Within r²SCAN+rVV10 with HSE06 band edges, an Y interstitial in AgYTe2 in P-42_1m (at the chemical potential limit most favorable to the defect) (remark: further charges may be stable) is found to have a formation energy with Fermi level in mid gap of 2.75 eV.
The H interstitial in Sc4SeS5 in C2/m (at the chemical potential limit most favorable to the defect) was studied in r²SCAN with HSE06 band edges, where its formation energy with Fermi level in mid gap equals 0.02 eV.